Calculated properties

1. bilayer with PtTeS on top of WSe2: r2SCAN+rVV10 with HSE06 band edges (remark: unreliable, as it has next to no gap) conduction band offset (PtTeS relative to WSe2) -1.544 eV